Computed values

Compound, Symmetry, Functional, Result
La4P3Cl, Cmmm, r²SCAN+rVV10, mean Bader effective charge QB of La 1.61 e; mean Bader effective charge QB of P -1.83 e; mean Bader effective charge QB of Cl -0.93 e
ZrNb4Ir5, P4/mmm, DFT (r2SCAN), mean Bader effective charge QB of Zr 1.51 e; mean Bader effective charge QB of Nb 1.26 e; mean Bader effective charge QB of Ir -1.31 e